DFT results

With SG4, we obtain for Ce2Co3IrB4C2 (C222, No. 21) a conventional cell volume (24 atoms) of 266.3 Å³.